First-principles data

tetragonal Sc4AsS3 (space group I4/mmm) by DFT-r2SCAN => net magnetic moment 0.00 μB/formula unit
orthorhombic Sr2CoBi2O6 (space group Cmmm) by DFT-r2SCAN => net magnetic moment 0.35 μB/formula unit